Calculated properties

Q: What does PBEsol, Reuss's bound at 300 K give for Sc2AlSi2 [P4/mbm]?
A: The Reuss lower bound on the bulk modulus at T = 300 K from GGA-PBEsol is 103.2 GPa.